Nb4CN2 in I-4m2; PBEsol+DMFT; Sommerfeld coefficient: 8.526 mJ/(mol K²)
amorphous SiTe5S4; r2SCAN+rVV10 (remark: a learned potential made the glass); phonon contribution to the entropy at 300 K: 4.85 k_B per atom; E_ZPE: 32.5 meV per atom
Rh2AgSn4 in R-3m, (10-11) facet, thickness t = 3.6 Å; PBEsol+DMFT; Sommerfeld coefficient: 7.455 mJ/(mol K²)
Ag3VSe4 in P-43m; r2SCAN+rVV10; vibrational entropy at 50 K: 69.6 J/(mol K); vibrational entropy at 100 K: 144.0 J/(mol K); vibrational entropy at 200 K: 255.2 J/(mol K); vibrational entropy at 298 K: 328.8 J/(mol K); vibrational entropy at 600 K: 464.0 J/(mol K); vibrational entropy at 1000 K: 564.8 J/(mol K)